DFT results

At the DFT-r2SCAN level, CaRhAlSi2 [I-4m2] shows an avg. Bader charge (Ca) of 1.36 e, an avg. Bader charge (Rh) of -1.20 e, an avg. Bader charge (Al) of 1.97 e and an avg. Bader charge (Si) of -1.06 e.
At the DFT-r2SCAN level, orthorhombic HfS₂O₈ [Pnma] shows an avg. Bader charge (Hf) of 2.91 e, an avg. Bader charge (S) of 4.17 e and an avg. Bader charge (O) of -1.41 e.
According to r²SCAN+rVV10, monoclinic PuPa₂Ba₃As₆ [C2/m] has an avg. Bader charge (Ba) of 1.28 e, an avg. Bader charge (Pa) of 1.90 e, an avg. Bader charge (Pu) of 1.54 e and an avg. Bader charge (As) of -1.53 e.
At the r²SCAN+rVV10 level, trigonal MgLaRbBr₆ [P-31c] shows an avg. Bader charge (Rb) of 0.86 e, an avg. Bader charge (La) of 2.03 e, an avg. Bader charge (Mg) of 1.72 e and an avg. Bader charge (Br) of -0.77 e.
According to DFT-r2SCAN, tetragonal ZnAuRhHf [I-4m2] has an avg. Bader charge (Hf) of 1.75 e, an avg. Bader charge (Rh) of -0.83 e, an avg. Bader charge (Au) of -1.07 e and an avg. Bader charge (Zn) of 0.15 e.
According to DFT-r2SCAN, tetragonal Ga₄CuNi₃Ca₂ [P-4m2] has an avg. Bader charge (Ca) of 1.41 e, an avg. Bader charge (Ni) of -0.66 e, an avg. Bader charge (Cu) of -0.40 e and an avg. Bader charge (Ga) of -0.11 e.
According to DFT-r2SCAN, IrAuIn4 [P4/mmm] has an avg. Bader charge (Ir) of -1.37 e, an avg. Bader charge (Au) of -1.13 e and an avg. Bader charge (In) of 0.62 e.
According to r²SCAN+rVV10, triclinic CrN₄H₁₀S₂O₈ [P-1] has an avg. Bader charge (Cr) of 1.51 e, an avg. Bader charge (N) of -0.81 e, an avg. Bader charge (H) of 0.50 e, an avg. Bader charge (S) of 4.05 e and an avg. Bader charge (O) of -1.43 e.
At the r²SCAN+rVV10 level, C15H8Co2MoO8 [P-1] shows an avg. Bader charge (Co) of 0.56 e, an avg. Bader charge (Mo) of 1.38 e, an avg. Bader charge (H) of 0.09 e, an avg. Bader charge (C) of 0.43 e and an avg. Bader charge (O) of -1.20 e.
According to r²SCAN+rVV10, monoclinic GdBaI₄ [C2/c] has an avg. Bader charge (Ba) of 1.51 e, an avg. Bader charge (Gd) of 1.41 e and an avg. Bader charge (I) of -0.73 e.
According to r²SCAN+U, monoclinic Cr₃CuO₈ [C2/m] has an avg. Bader charge (Cu) of 1.04 e, an avg. Bader charge (Cr) of 2.11 e and an avg. Bader charge (O) of -0.92 e.
At the DFT-r2SCAN level, tetragonal Pb₂YLi [P4/mmm] shows an avg. Bader charge (Li) of 0.87 e, an avg. Bader charge (Y) of 1.53 e and an avg. Bader charge (Pb) of -1.20 e.
According to DFT-r2SCAN, monoclinic B₈O [Pm] has an avg. Bader charge (B) of 0.21 e and an avg. Bader charge (O) of -1.67 e.
At the r²SCAN+rVV10 level, triclinic KCsSiTe₂S [P-1] shows an avg. Bader charge (Cs) of 0.79 e, an avg. Bader charge (K) of 0.81 e, an avg. Bader charge (Si) of 1.69 e, an avg. Bader charge (Te) of -0.94 e and an avg. Bader charge (S) of -1.42 e.
At the DFT-r2SCAN level, Mg4PdIn2 [Cmmm] shows an avg. Bader charge (Mg) of 1.45 e, an avg. Bader charge (Pd) of -2.93 e and an avg. Bader charge (In) of -1.44 e.
At the DFT-r2SCAN level, orthorhombic PdNi₂P [Cmcm] shows an avg. Bader charge (Ni) of 0.17 e, an avg. Bader charge (Pd) of -0.08 e and an avg. Bader charge (P) of -0.26 e.
At the DFT-r2SCAN level, BaGaGeH [P3m1] shows an avg. Bader charge (Ba) of 1.31 e, an avg. Bader charge (Ga) of 0.27 e, an avg. Bader charge (Ge) of -1.00 e and an avg. Bader charge (H) of -0.58 e.
According to DFT-r2SCAN, TiIrGa2 [Cmcm] has an avg. Bader charge (Ti) of 1.48 e, an avg. Bader charge (Ir) of -1.72 e and an avg. Bader charge (Ga) of 0.12 e.
According to r²SCAN+U, CoF3 [P4/mbm] has an avg. Bader charge (Co) of 2.05 e and an avg. Bader charge (F) of -0.68 e.
At the r²SCAN+rVV10 level, triclinic C₂H₆TeSBr₄ [P-1] shows an avg. Bader charge (C) of -0.16 e, an avg. Bader charge (H) of 0.08 e, an avg. Bader charge (Te) of 1.39 e, an avg. Bader charge (S) of 0.06 e and an avg. Bader charge (Br) of -0.41 e.
At the DFT-r2SCAN level, monoclinic Ag₇SrF₁₂ [Cm] shows an avg. Bader charge (Ag) of 0.98 e, an avg. Bader charge (Sr) of 1.75 e and an avg. Bader charge (F) of -0.72 e.
At the DFT-r2SCAN level, rhombohedral Y₃La₄CaS₈ [R-3m] shows an avg. Bader charge (Ca) of 1.44 e, an avg. Bader charge (La) of 1.51 e, an avg. Bader charge (Y) of 1.82 e and an avg. Bader charge (S) of -1.61 e.
At the DFT-r2SCAN level, Sc3MgAl2 [P4/mmm] shows an avg. Bader charge (Sc) of 1.21 e and an avg. Bader charge (Al) of -1.68 e.
According to DFT-r2SCAN, La2AuGa [Amm2] has an avg. Bader charge (La) of 1.37 e, an avg. Bader charge (Au) of -1.60 e and an avg. Bader charge (Ga) of -1.15 e.
At the DFT-r2SCAN level, monoclinic Au₅Ag₅Pd₂ [C2/m] shows an avg. Bader charge (Pd) of -0.05 e, an avg. Bader charge (Ag) of 0.22 e and an avg. Bader charge (Au) of -0.20 e.
At the DFT-r2SCAN level, PrGeSi [Imma] shows an avg. Bader charge (Pr) of 1.48 e, an avg. Bader charge (Ge) of -0.77 e and an avg. Bader charge (Si) of -0.71 e.
At the DFT-r2SCAN level, orthorhombic Zn₃Y₂Ge₄ [Cmce] shows an avg. Bader charge (Y) of 1.64 e, an avg. Bader charge (Zn) of 0.11 e and an avg. Bader charge (Ge) of -0.90 e.
At the DFT-r2SCAN level, Mn2Te3 [P21/m] shows an avg. Bader charge (Mn) of 0.95 e and an avg. Bader charge (Te) of -0.63 e.
At the r²SCAN+U level, trigonal SnPuAgCl₆ [P-31c] shows an avg. Bader charge (Ag) of 0.63 e, an avg. Bader charge (Pu) of 2.07 e, an avg. Bader charge (Sn) of 1.40 e and an avg. Bader charge (Cl) of -0.68 e.
At the r²SCAN+U level, orthorhombic UAg₃Cl₈ [C222] shows an avg. Bader charge (Ag) of 0.60 e, an avg. Bader charge (U) of 2.52 e and an avg. Bader charge (Cl) of -0.54 e.
According to DFT-r2SCAN, tetragonal Rh₆VZr [P4/mmm] has an avg. Bader charge (Zr) of 1.75 e, an avg. Bader charge (V) of 1.30 e and an avg. Bader charge (Rh) of -0.51 e.
At the DFT-r2SCAN level, MnInCrS4 [Imma] shows an avg. Bader charge (Mn) of 1.25 e, an avg. Bader charge (In) of 1.46 e, an avg. Bader charge (Cr) of 1.44 e and an avg. Bader charge (S) of -1.04 e.